DFT results

F₆HoNaRb₂ (No. 87), O_F defect, 4e (0, 0, 0.26) by r²SCAN with HSE06 band edges → unpaired electrons (charge +2) 1, unpaired electrons (charge 0) 1, unpaired electrons (charge -1) 0.00
zinc-blende gallium(III) antimonide (No. 216), +1% biaxial strain parallel to (001) by PBEsol → energy relative to the unstrained cell 1.321 meV/atom, mean in-plane stress, positive in tension 0.773 GPa
AsSbSnZn (No. 9) by r²SCAN+rVV10 → gap slope with pressure 83.6 meV/GPa, computed gap slope with log volume -4.75 eV, computed least direct gap slope with log volume -4.75 eV, hydrostatic bulk modulus 56.8 GPa
MnRhZn2 (I4/mmm) by r2SCAN → mean interband ε2 from 800 to 2500 nm 13
K₄Te₈UY₃ (No. 166) by r²SCAN+rVV10 → electron mass (in the ab plane) 0.43 m_e, electron mass (along c) 0.77 m_e
CuLaO₈W₂ (No. 2) by r2SCAN → elastic constant (C44) 44.5 GPa, elastic constant (C55) 43.0 GPa, elastic constant (C66) 35.9 GPa, elastic constant (C14) 8.6 GPa, elastic constant (C15) 20.0 GPa, elastic constant (C16) -1.3 GPa
NiO₁₀P₂V₂ (No. 14) by r²SCAN+U and HSE06 → static dielectric constant 8.6
O₁₆SrV₄Y₃ (No. 115) by r2SCAN → states at the Fermi level per eV per atom of its element (Sr 4d) 0.017, states at the Fermi level per eV per atom of its element (Y 4d) 0.010, states at the Fermi level per eV per atom of its element (V 3d) 0.006, states at the Fermi level per eV per atom of its element (O 2p) 0.49
FeW7(P2O7)8 (P-1) by r²SCAN+U → net magnetic moment 0.10 μB/atom
Ge₃SrZn (No. 107) by r2SCAN (remark: metallic, and in good metals electrons carry most of the heat) → bulk over shear modulus 2.70, longitudinal sound speed 3.99 km/s, transverse sound speed 1.99 km/s, mean sound speed 2.23 km/s, Debye temperature 239 K, minimum lattice thermal conductivity 0.57 W/(m K)
AgBCl₄ (No. 112) by r²SCAN+rVV10 → energy above hull 57 meV/atom, cohesive energy 3.40 eV/atom, density 2.81 g/cm³
lithium rubidium molybdate (RbLiMoO₄) (No. 9), V_Li defect by r²SCAN with HSE06 band edges → transition level above valence band (0/-1) 1.71 eV, transition level below conduction band (0/-1) 4.43 eV
HfO₆Rb₂U (No. 225) by r2SCAN → nearest neighbours (U–O) 2.10 Å, nearest neighbours (Hf–O) 2.11 Å, nearest neighbours (Rb–O) 2.98 Å
CuNbZr (No. 129) by G0W0@r²SCAN → lifetime of electrons at 2 eV by G0W0 7.3 fs, inelastic mean free path of electrons at 2 eV by G0W0 2.3 nm, inelastic mean free path of electrons at 5 eV by G0W0 0.51 nm, lifetime of holes at 2 eV by G0W0 4.4 fs, inelastic mean free path of holes at 2 eV by G0W0 1.1 nm
Am₂NpO₆ (No. 164) by r²SCAN+U → site moments (Np) 2.53 μB, site moments (Am) 4.92 μB
Au₃C₆KN₆Pt (No. 149) by PBEsol → volume 17.5 Å³/atom
As₂O₆Pb (No. 193) by r2SCAN → bulk modulus 129 GPa
Ag₃Ba₂In₄Li (No. 115) by r2SCAN → computed band gap 0.00 eV
TlV(SO4)2 (R-3) by r²SCAN+SOC → orbital moments (spins along c, V) -0.028 μB, orbital moments (spins along a, V) -0.035 μB
Cd2SeS (P3m1) by WC → computed band gap 0.58 eV
BaO₆TiU (No. 14), (100) face, top layer Ba, then O by r2SCAN → surface energy 0.61 J/m2
F₆GeRb₂V (No. 225) by r²SCAN+U shifted to the HSE06 gap → onset of direct absorption at 10 per μm 6.28 eV, direct absorption at 589 nm 0.00 per μm, efficiency of an ideal solar cell 0.5 μm thick by direct absorption 0.8 %
Cu₂Se₃Si (No. 14) by HSE06 → volume 21.1 Å³/atom
Cu₃P₄Sr₂ (No. 72) by r2SCAN → width of hyperbolic range 0.00 eV, mean interband ε2 from 800 to 2500 nm 3.7
AgCdPd₂ (No. 139) by phonons alone in PBEsol, at 300 K → mean free path of electrons at 300 K 58.2 nm
Y2Cu2O2TeSe (P4mm) by HSE06+SOC → undoped conductivity over relaxation time (a, 900 K) 6.7e-05 ×10¹⁸ per Ω m s, undoped conductivity over relaxation time (c, 900 K) 1.8e-05 ×10¹⁸ per Ω m s
tolbachite (CuCl2) (C2/m), at 300 K by r²SCAN+rVV10 → lattice thermal conductivity 5.2 W/(m K), isotopically pure lattice thermal conductivity 5.2 W/(m K), lattice thermal conductivity in 100 nm grains 3.8 W/(m K), lattice thermal diffusivity 2.8 mm²/s, isochoric heat capacity 1.82 MJ/(m³ K), heat capacity weighted anharmonic linewidth percent of frequency 4.2; vs lab value: thermal conductivity 5.4 W/(m K) (monoclinic, polycrystal, 298 K)
Y2HfPt9 (P4/mmm) by r2SCAN → interband ε2 (0.5 eV) 16, interband ε2 (0.75 eV) 15, interband ε2 (1 eV) 13, interband ε2 (1.25 eV) 19, interband ε2 (1.5 eV) 15, interband ε2 (2 eV) 30
B19 MoIr (Pmma), +2% biaxial strain in the (001) plane, other dimensions held by HSE06 (remark: doubtful: differences from other cells or methods may come from unequal k-meshes, smearings or other settings; without LO-TO splitting) → highest zone-center phonon frequency 208 cm-1
Ag₃Au₄Co₂In (No. 38) by HISS (remark: not the ground state) → net magnetic moment 0.49 μB/atom
CsSc₃Te₅ (No. 11) by r²SCAN+rVV10 → volume 32.9 Å³/atom
C₁₃H₁₅NO₃ (No. 9) by r²SCAN+rVV10 → electrons per atom (filled shells, C 2p) 2.7, band centre from the valence band top (filled shells, C 2p) -5.00 eV, electrons per atom (filled shells, H 1s) 0.7, band centre from the valence band top (filled shells, H 1s) -5.29 eV, electrons per atom (filled shells, O 2p) 4.5, band centre from the valence band top (filled shells, O 2p) -3.78 eV